Calculated properties

Q: What does r2SCAN+rVV10 give for monoclinic CuY₃O₆ (space group #12)?
A: The net magnetic moment per formula unit is 0.00 μB.

Task: estimate the GGA-PBEsol result for monoclinic NiCr₃P₄ (space group #8) (remark: another spin order may be lower).
Answer: net magnetic moment per formula unit 1.04 μB

Q: What does r2SCAN meta-GGA give for cubic NbAgO₃ (space group #204)?
A: The net magnetic moment per formula unit is 0.00 μB.

Task: estimate the r2SCAN meta-GGA result for tetragonal NiB (space group #141).
Answer: net magnetic moment per formula unit 0.00 μB

Task: estimate the r2SCAN+rVV10 result for Yb6Mg2Sb2Te5 (space group R-3m).
Answer: net magnetic moment per formula unit 0.00 μB

Task: estimate the r2SCAN+U result for triclinic MnBi₂TlO₆ (space group #1).
Answer: net magnetic moment per formula unit 0.00 μB

Task: estimate the r2SCAN+rVV10 result for Ag2BeSnSe4 (space group I-42m).
Answer: net magnetic moment per formula unit 0.00 μB

Task: estimate the r2SCAN meta-GGA result for trigonal Sn₂FeGe (space group #164).
Answer: net magnetic moment per formula unit 0.00 μB

Q: What does r2SCAN+rVV10 give for tetragonal SnCdAg₂Te₄ (space group #121)?
A: The net magnetic moment per formula unit is 0.00 μB.

Task: estimate the PBEsol+SOC result for tetragonal MnK₂F₅ (space group #123) (remark: not the ground state).
Answer: net magnetic moment per formula unit 4.00 μB

Q: What does r2SCAN meta-GGA give for orthorhombic Ag₇Sb (space group #59)?
A: The net magnetic moment per formula unit is 0.00 μB.

Q: What does DFT-LDA give for monoclinic Fe₃Mn₂ (space group #12) (remark: another spin order may be lower)?
A: The net magnetic moment per formula unit is 8.35 μB.